We ran r²SCAN+rVV10 with HSE06 band edges on Li at the Cd position (Li_Cd) in CdSnAsP (space group I2_12_12_1) (in the growth limit that most favours this defect) and found that its defect formation energy ΔHD,q (q = 0, EF = EV) is 0.94 eV and its defect formation energy ΔHD,q (q = -1, EF = EV) is 0.96 eV.
When MgHfB4 (space group Immm) is calculated with r2SCAN, the free-carrier plasma energy without interband screening is 4.65 eV, the lowest principal unscreened plasma frequency is 4.38 eV, the lowest bulk plasmon energy is 20.94 eV, the αs (opaque sample) is 52 %, the T_lum (film thickness 10 nm) is 33 % and the spectral width of the indefinite-permittivity range is 0.00 eV.
We ran r2SCAN on CaAl3(BO3)4 (space group R32) and found that its average Bader volume per Ca atom is 11.4 Å3, its average Bader volume per Al atom is 3.2 Å3, its average Bader volume per B atom is 1.4 Å3 and its average Bader volume per O atom is 13.0 Å3.
We ran r2SCAN on GaAl5As6 (space group C222) and found that its mass density is 3.961 g/cm3, its average nearest-neighbour interatomic distance is 2.457 Å, its lattice constant a is 5.676 Å, its b-axis length is 17.03 Å, its lattice constant c is 5.675 Å and its ⟨d⟩ from the As site to its 4 NNs is 2.458 Å.